Calculated properties

Task: estimate the PET-OMAD-S+D3(BJ) (machine-learned potential) result for Mo2TeS3 [Cm, no. 8].
Answer: unit cell volume 432.1 Å³ and number of formula units Z 4

Task: estimate the DFT-PBE result for InPS4 [I-4, no. 82].
Answer: volume of the conventional unit cell 314.2 Å³ and number of atoms in the cell 12